{"compound": "Cl2PtSe2", "space_group": "C2/m", "method": "r²SCAN+rVV10", "volume of the conventional unit cell [Å³]": 227.2, "number of formula units Z": 2}